Simulation summary

Y8PtAs3Se4 (space group R-3m) by DFT (r2SCAN) => unit cell volume (hexagonal axes) 1175 Å³, number of formula units Z 3, volume per atom 24.48 Å³
CsYCdS3 (space group Cmcm) by r2SCAN+rVV10 => unit cell volume (Z = 4) 676.1 Å³, volume per atom 28.17 Å³
Sc3In2N2 (space group R-3m) by DFT (r2SCAN) => unit-cell volume (hexagonal axes, Z = 3) 344.6 Å³
Fe5Ir (space group C2/m) by DFT-PBEsol => unit cell volume 140.5 Å³, number of atoms in the cell 12
Y2Zn17 (space group R-3m) by DFT (r2SCAN) => unit cell volume (hexagonal axes) 881.7 Å³, number of atoms in the cell 57
Sc4Se3S3 (space group C2/m) by r2SCAN+D3(BJ) => unit-cell volume (20 atoms) 450.8 Å³
Mn2TlAsTe (space group Ama2) by r2SCAN+rVV10 => cell volume V 537.4 Å³, number of atoms in the cell 20
WRh4Al3 (space group P4/mmm) by DFT (r2SCAN) => cell volume (Z = 1) 108.2 Å³